DFT results

TaRuNi4 (F-43m) by GGA-PBEsol -> volume of the conventional unit cell 283.5 Å³, number of atoms in the cell 24, volume per atom 11.81 Å³
ZrAuSn (Pnma, No. 62) by r2SCAN meta-GGA -> unit-cell volume 249.0 Å³, number of formula units Z 4
NbMo5Ir2 (P-4m2) by SevenNet-l3i5 (machine-learned potential) -> unit cell volume 127.8 Å³, number of formula units Z 1
Sc4BCl5 (C2/m, No. 12) by GGA-PBEsol -> unit cell volume 395.6 Å³, number of formula units Z 2
ZrFeSi (Pnma) by r2SCAN meta-GGA -> unit cell volume (Z = 4) 184.9 Å³
YAuS2 (R-3m, No. 166) by r2SCAN meta-GGA -> volume of the conventional unit cell (hexagonal axes, 12 atoms) 320.6 Å³
Zr2CoNi (P21/m, No. 11) by DFT-LDA -> cell volume 123.0 Å³, number of atoms in the cell 8
BaPdAuGa (R3m, No. 160) by DFT-LDA -> unit cell volume (hexagonal axes) 277.4 Å³, number of formula units Z 3